| Crystal | Symmetry | Functional | Remark | Result |
|---|---|---|---|---|
| RbGa3S5 | I212121 | DFT-r2SCAN | - | volume of the conventional unit cell (36 atoms) 846.4 Å³ |
| Na2TiGeO5 | Ima2 | DFT-r2SCAN | - | conventional cell volume (Z = 4) 419.0 Å³ |
| SrCa₅Se₆ | C2/m, monoclinic | DFT-r2SCAN | - | volume of the conventional unit cell 646.1 Å³; number of atoms in the cell 24 |
| RbCuZrTe3 | Cmcm | r2SCAN+rVV10 | - | unit cell volume (24 atoms) 729.8 Å³ |
| C₃H₅AuFN | P2₁/m, monoclinic | r2SCAN+D3(BJ) | - | conventional cell volume 227.0 Å³; number of atoms in the cell 22 |
| Heusler Co₂MnGa | Fm3̄m, cubic | HISS | doubtful | unit cell volume (Z = 4) 222.4 Å³; volume per atom 13.90 Å³ |
| HfZr₂TiN | P4/mmm, tetragonal | DFT-r2SCAN | - | unit cell volume 90.30 Å³; number of atoms in the cell 5; volume per atom 18.06 Å³ |
| Hf₃TiO₈ | Amm2, orthorhombic | DFT-PBEsol | - | volume of the conventional unit cell 252.7 Å³; number of formula units Z 2 |
| RhAsSe | P2₁3, cubic | r2SCAN+rVV10 | - | volume of the unit cell 210.5 Å³; number of formula units Z 4 |
| TaBO₄ | I4₁/a, tetragonal | DFT-PBE | - | cell volume V (Z = 4) 199.7 Å³ |
| Zr2Pd2In | P42/mnm | DFT-PBE | - | unit cell volume (Z = 4) 391.2 Å³ |
| Sc6GeS5 | C2/m | DFT-r2SCAN | - | unit cell volume (Z = 2) 438.2 Å³ |